r2SCAN+rVV10 predicts that Ta2Si2N5 [P-6m2] has a transparency bandwidth above the lowest plasmon energy of 1.17 eV, an energy width of the hyperbolic regime of 0.55 eV, a chroma C* of 1, a lightness in CIE L*a*b* colour space of 55, an a* value of 0.00 and a CIE b* of -1.